First-principles data

* Cd3SiO5 (P4/nmm, no. 129): r2SCAN meta-GGA density 6.35 g/cm³, energy above competing phases 1 meV/atom, cohesive energy 4.34 eV/atom
* Ag2BiXeF11 (C2/c): r²SCAN+rVV10 density 5.42 g/cm³, energy above competing phases 33 meV/atom, cohesive energy 2.72 eV/atom
* amorphous Hf31Al30Ti21Y18 oxide: r²SCAN+rVV10 (remark: a learned potential made the glass) density 5.97 g/cm³
* GeSi7 (P-43m, no. 215): r2SCAN meta-GGA density 2.73 g/cm³, energy above competing phases 4 meV/atom, cohesive energy 4.57 eV/atom
* VHfCuO5 (P-1, no. 2): r2SCAN meta-GGA density 7.29 g/cm³, energy above competing phases 59 meV/atom, cohesive energy 6.21 eV/atom, states at Fermi level 0.15 per eV per atom
* amorphous Sn–In–O (22.1 at.% Sn, 13.5 at.% In and 64.4 at.% O): r²SCAN+rVV10 (remark: a learned potential made the glass) density 6.744 g/cm³, Young's modulus 119 GPa, mean coordination of the cations 5.86, mean bond length 2.104 Å, formation energy -1.77 eV/atom
* Ca3Li4Si2N6 (P-1, no. 2): r2SCAN meta-GGA density 2.88 g/cm³, energy above competing phases 13 meV/atom, cohesive energy 4.52 eV/atom
* orthorhombic Mo5TeO16: r2SCAN meta-GGA density 4.78 g/cm³, energy above competing phases 10 meV/atom, cohesive energy 5.40 eV/atom